orthorhombic KTm2Cu3Se5 [#63]
functional: r²SCAN
bulk-to-shear modulus ratio: 1.66
speed of longitudinal sound waves: 3.79 km s⁻¹
transverse elastic wave velocity v_t: 2.19 km s⁻¹
Debye-averaged speed of sound: 2.43 km s⁻¹
Debye temperature T_D: 258 K
minimum lattice thermal conductivity: 0.58 W/(m K)

BaB4S7 [Pmn21]
functional: r²SCAN
bulk-to-shear modulus ratio: 1.28
speed of longitudinal sound waves: 6.52 km s⁻¹
transverse elastic wave velocity v_t: 4.03 km s⁻¹
Debye-averaged speed of sound: 4.44 km s⁻¹
Debye temperature T_D: 517 K
minimum lattice thermal conductivity: 1.2 W/(m K)

orthorhombic La5YGa6 [#65]
functional: r²SCAN
remark: metallic, and in good metals electrons carry most of the heat
bulk-to-shear modulus ratio: 1.87
speed of longitudinal sound waves: 3.95 km s⁻¹
transverse elastic wave velocity v_t: 2.21 km s⁻¹
Debye-averaged speed of sound: 2.46 km s⁻¹
Debye temperature T_D: 247 K
minimum lattice thermal conductivity: 0.53 W/(m K)

tetragonal Mn2ZnGa [#123]
functional: r²SCAN
remark: metallic, and in good metals electrons carry most of the heat
bulk-to-shear modulus ratio: 1.58
speed of longitudinal sound waves: 4.83 km s⁻¹
transverse elastic wave velocity v_t: 2.83 km s⁻¹
Debye-averaged speed of sound: 3.14 km s⁻¹
Debye temperature T_D: 385 K
minimum lattice thermal conductivity: 0.99 W/(m K)

rhombohedral CaMgAsBr [#166]
functional: r²SCAN+rVV10
bulk-to-shear modulus ratio: 1.66
speed of longitudinal sound waves: 3.95 km s⁻¹
transverse elastic wave velocity v_t: 2.28 km s⁻¹
Debye-averaged speed of sound: 2.54 km s⁻¹
Debye temperature T_D: 253 K
minimum lattice thermal conductivity: 0.53 W/(m K)

tetragonal HfCu6Si2 [#123]
functional: r²SCAN
remark: metallic, and in good metals electrons carry most of the heat
bulk-to-shear modulus ratio: 2.79
speed of longitudinal sound waves: 5.18 km s⁻¹
transverse elastic wave velocity v_t: 2.55 km s⁻¹
Debye-averaged speed of sound: 2.87 km s⁻¹
Debye temperature T_D: 364 K
minimum lattice thermal conductivity: 1.0 W/(m K)

Y2Pd4InSn [P-3m1]
functional: r²SCAN
remark: metallic, and in good metals electrons carry most of the heat
bulk-to-shear modulus ratio: 2.89
speed of longitudinal sound waves: 4.36 km s⁻¹
transverse elastic wave velocity v_t: 2.12 km s⁻¹
Debye-averaged speed of sound: 2.39 km s⁻¹
Debye temperature T_D: 261 K
minimum lattice thermal conductivity: 0.65 W/(m K)

triclinic Sr6Co3ScO12 [#1]
functional: r²SCAN+U
bulk-to-shear modulus ratio: 1.94
speed of longitudinal sound waves: 6.33 km s⁻¹
transverse elastic wave velocity v_t: 3.50 km s⁻¹
Debye-averaged speed of sound: 3.89 km s⁻¹
Debye temperature T_D: 495 K
minimum lattice thermal conductivity: 1.4 W/(m K)

monoclinic La4RuAg2 [#12]
functional: r²SCAN
remark: metallic, and in good metals electrons carry most of the heat
bulk-to-shear modulus ratio: 3.33
speed of longitudinal sound waves: 2.67 km s⁻¹
transverse elastic wave velocity v_t: 1.24 km s⁻¹
Debye-averaged speed of sound: 1.39 km s⁻¹
Debye temperature T_D: 133 K
minimum lattice thermal conductivity: 0.30 W/(m K)

tetragonal Ru2TaSn [#139]
functional: r²SCAN
remark: metallic, and in good metals electrons carry most of the heat
bulk-to-shear modulus ratio: 3.31
speed of longitudinal sound waves: 5.05 km s⁻¹
transverse elastic wave velocity v_t: 2.35 km s⁻¹
Debye-averaged speed of sound: 2.64 km s⁻¹
Debye temperature T_D: 312 K
minimum lattice thermal conductivity: 0.85 W/(m K)

WFe5 [P4/mmm]
functional: r²SCAN
remark: metallic, and in good metals electrons carry most of the heat
bulk-to-shear modulus ratio: 2.79
speed of longitudinal sound waves: 5.23 km s⁻¹
transverse elastic wave velocity v_t: 2.58 km s⁻¹
Debye-averaged speed of sound: 2.89 km s⁻¹
Debye temperature T_D: 374 K
minimum lattice thermal conductivity: 1.1 W/(m K)

trigonal BaAgGaF6 [#149]
functional: r²SCAN
bulk-to-shear modulus ratio: 4.29
speed of longitudinal sound waves: 3.94 km s⁻¹
transverse elastic wave velocity v_t: 1.66 km s⁻¹
Debye-averaged speed of sound: 1.88 km s⁻¹
Debye temperature T_D: 218 K
minimum lattice thermal conductivity: 0.61 W/(m K)

hexagonal ZrSn2 [#180]
functional: r²SCAN
remark: metallic, and in good metals electrons carry most of the heat
bulk-to-shear modulus ratio: 1.49
speed of longitudinal sound waves: 4.81 km s⁻¹
transverse elastic wave velocity v_t: 2.86 km s⁻¹
Debye-averaged speed of sound: 3.17 km s⁻¹
Debye temperature T_D: 333 K
minimum lattice thermal conductivity: 0.73 W/(m K)

trigonal Ba3TiSn2O9 [#164]
functional: r²SCAN
bulk-to-shear modulus ratio: 1.56
speed of longitudinal sound waves: 6.70 km s⁻¹
transverse elastic wave velocity v_t: 3.94 km s⁻¹
Debye-averaged speed of sound: 4.37 km s⁻¹
Debye temperature T_D: 544 K
minimum lattice thermal conductivity: 1.4 W/(m K)

CaNi4Si4 [I4/m]
functional: r²SCAN
remark: metallic, and in good metals electrons carry most of the heat
bulk-to-shear modulus ratio: 2.33
speed of longitudinal sound waves: 6.64 km s⁻¹
transverse elastic wave velocity v_t: 3.47 km s⁻¹
Debye-averaged speed of sound: 3.88 km s⁻¹
Debye temperature T_D: 474 K
minimum lattice thermal conductivity: 1.3 W/(m K)

monoclinic Ca3Ga3Al [#12]
functional: r²SCAN
remark: metallic, and in good metals electrons carry most of the heat
bulk-to-shear modulus ratio: 1.53
speed of longitudinal sound waves: 5.02 km s⁻¹
transverse elastic wave velocity v_t: 2.97 km s⁻¹
Debye-averaged speed of sound: 3.29 km s⁻¹
Debye temperature T_D: 338 K
minimum lattice thermal conductivity: 0.73 W/(m K)